Crystal & Space group & Functional & Result \\
\hline
IrPt$_2$B$_3$ & No. 12 & r2SCAN & unit cell volume 273.6 Å³; number of atoms in the cell 24 \\
Ag$_{12}$In$_3$Sn & No. 229 & PET-OMAD-S (machine-learned potential) & unit cell volume 572.8 Å³; number of atoms in the cell 32 \\
Ag3AsSe4 & Pmn21 & HSE06 & unit cell volume 421.7 Å³; number of atoms in the cell 16 \\
Cu$_3$AsSe$_4$ & No. 215 & HSE06 & unit cell volume (8 atoms) 172.9 Å³ \\
NaScCuAgCl$_6$ & No. 146 & MACE-MPA-0 (machine-learned potential) & unit cell volume (hexagonal axes) 736.1 Å³; number of formula units Z 3 \\
GeSb2S4 & R3m & rev-vdW-DF2 & unit cell volume (hexagonal axes) 487.6 Å³; number of atoms in the cell 21; volume per atom 23.22 Å³ \\
B31 nickel monosilicide & - & PBEsol & unit cell volume 94.46 Å³; number of formula units Z 4 \\
delta-niobium(III) nitride & - & AM05 & unit cell volume (8 atoms) 85.50 Å³; volume per atom 10.69 Å³ \\
ZrTi$_2$Ge & No. 82 & r2SCAN & unit cell volume (32 atoms) 588.5 Å³; volume per atom 18.39 Å³ \\
Au$_4$C$_6$Se$_3$S$_3$ & No. 1 & PET-OMAD-S (machine-learned potential) & unit cell volume (16 atoms) 293.6 Å³ \\
Cs$_2$AlGaC$_4$O$_{12}$ & No. 2 & PBEsol & unit cell volume 265.8 Å³; number of formula units Z 1 \\
BaCuBSe3 & P21 & HSEsol & unit cell volume (12 atoms) 297.8 Å³ \\
MnFeSi$_2$ & No. 225 & OFR2 & unit cell volume 165.4 Å³; number of atoms in the cell 16 \\
wurtzite indium monoarsenide & - & PBEsol & unit cell volume 113.0 Å³; number of formula units Z 2 \\
CaY2Ni9 & R-3m & r2SCAN & unit cell volume (hexagonal axes) 509.4 Å³; number of formula units Z 3 \\
ZrRuB$_3$ & No. 63 & PBEsol & unit cell volume 196.4 Å³; number of formula units Z 4 \\
Zn$_2$SnGeSb$_4$ & No. 82 & HSE06 & unit cell volume 482.2 Å³; number of atoms in the cell 16; volume per atom 30.14 Å³ \\
CoMgIn$_3$ & No. 221 & r2SCAN & unit cell volume 118.5 Å³; number of formula units Z 1 \\
Mg$_{12}$Au$_2$Ga$_5$ & No. 12 & r2SCAN & unit cell volume (Z = 2) 753.5 Å³; volume per atom 19.83 Å³ \\
AlGeBi & No. 1 & r2SCAN+rVV10 & unit cell volume 1975 Å³; number of formula units Z 26 \\
HgHO & C2/m & r2SCAN+D3(BJ) & unit cell volume 194.1 Å³; number of atoms in the cell 12 \\
Ti$_3$C$_2$N & No. 139 & PBEsol & unit cell volume (Z = 2) 116.3 Å³ \\
MgNiTc$_2$O$_6$ & No. 148 & r2SCAN+U & unit cell volume (hexagonal axes, Z = 6) 633.6 Å³; volume per atom 10.56 Å³ \\
NaBaNbBiO$_6$ & No. 216 & MACE-MPA-0 (machine-learned potential) & unit cell volume 617.7 Å³; number of atoms in the cell 40 \\
LaTi$_2$PtAl$_5$ & No. 99 & r2SCAN & unit cell volume 165.3 Å³; number of formula units Z 1 \\
LiAgIn2Sn2Se8 & Imm2 & HSE06 & unit cell volume (28 atoms) 719.9 Å³ \\
BiGe$_4$Te$_5$ & No. 71 & r2SCAN & unit cell volume 561.4 Å³; number of atoms in the cell 20 \\
NiPd$_6$Cu$_2$ & No. 69 & r2SCAN & unit cell volume (36 atoms) 496.8 Å³ \\
Nb$_2$Co & No. 139 & N12 & unit cell volume (Z = 2) 91.04 Å³ \\
Cs$_4$CuCl$_5$ & No. 115 & r2SCAN+rVV10 & unit cell volume 615.4 Å³; number of formula units Z 2 \\
Na$_2$MnGe$_2$Se$_6$ & No. 140 & BEEF-vdW & unit cell volume (44 atoms) 1237 Å³; volume per atom 28.11 Å³ \\
cubic Laves phase NbCr$_2$ & - & vdW-DF2 & unit cell volume 352.3 Å³; number of formula units Z 8 \\